First-principles data

compound & symmetry & theory & result \\
\hline
tetragonal AsNb & #129 & PET-MAD-S 1.6 (machine-learned potential) & cell volume 69.34 Å³; number of formula units Z 2 \\
orthorhombic Mg$_{2}$S$_{3}$Zn & #36 & HSE & cell volume (Z = 4) 522.2 Å³; volume per atom 21.76 Å³ \\
rhombohedral CaGa$_{3}$Ge$_{3}$H$_{3}$Sr$_{2}$ & #146 & r²SCAN & cell volume (hexagonal axes) 670.4 Å³; number of atoms in the cell 36 \\
orthorhombic CuNaSe & #62 & r²SCAN & cell volume (12 atoms) 298.0 Å³; volume per atom 24.83 Å³ \\
C12H16Te2 & P21 & r2SCAN+rVV10 & cell volume (60 atoms) 618.6 Å³ \\
rhombohedral CuNi$_{2}$Sn$_{4}$ & #166 & PET-MAD-S 1.6 (machine-learned potential) & cell volume (hexagonal axes) 392.5 Å³; number of formula units Z 3 \\
Co5C8 & F-43m & GGA-PBEsol & cell volume 559.3 Å³; number of atoms in the cell 52; volume per atom 10.76 Å³ \\
alpha-OSn & #129 & HSE06+D3 & cell volume 65.72 Å³; number of atoms in the cell 4; volume per atom 16.43 Å³ \\
orthorhombic AsGaInN & #25 & PET-OMat-S (machine-learned potential) & cell volume 77.86 Å³; number of formula units Z 1 \\
monoclinic BeCu$_{2}$S$_{4}$Zr & #5 & PET-MAD-S 1.6 (machine-learned potential) & cell volume (16 atoms) 294.2 Å³ \\
NaCl-type CTh & - & r²SCAN & cell volume 154.2 Å³; number of formula units Z 4; volume per atom 19.28 Å³ \\
tetragonal LuOs$_{2}$Si$_{2}$ & #139 & GGA-PBE & cell volume (10 atoms) 165.2 Å³ \\